1. Cr$_{2}$AsTe$_{6}$ (No. 162): DFT-PBEsol (remark: other calculations of this phase find no net moment) magnetic moment per formula unit 4.30 μB